Ca3La3Sb4 in P4/nmm was studied in r2SCAN, where its signed distance to the hull of all other phases (positive above) equals 15 meV atom⁻¹ and its Fermi-level density of states equals 0.25 per eV per atom.
In2MgSi2O8 in P2_1/c was studied in r2SCAN, where its signed distance to the hull of all other phases (positive above) equals 31 meV atom⁻¹.
Within HSE06, ZrB2O4F2 in Fmm2 is found to have a signed distance to the hull of all other phases (positive above) of 64 meV atom⁻¹.
Within r2SCAN+rVV10, the Nb-Cd compound Nb2Cd in Fmmm is found to have a signed distance to the hull of all other phases (positive above) of 50 meV atom⁻¹ and a Fermi-level density of states of 0.71 per eV per atom.
Within r2SCAN+U, CrLiGeO4 in P-4m2 is found to have a signed distance to the hull of all other phases (positive above) of 26 meV atom⁻¹.
the barium strontium copper oxide Ba3SrCuO5 in Pmmn was studied in r2SCAN, where its signed distance to the hull of all other phases (positive above) equals 22 meV atom⁻¹.
Within r2SCAN, CrMn2FeP4 in Cc is found to have a signed distance to the hull of all other phases (positive above) of 32 meV atom⁻¹ and a Fermi-level density of states of 0.27 per eV per atom.
the Ca-Pd-Sn compound CaPd6Sn in Fm-3m was studied in r2SCAN, where its signed distance to the hull of all other phases (positive above) equals 5 meV atom⁻¹ and its Fermi-level density of states equals 0.60 per eV per atom.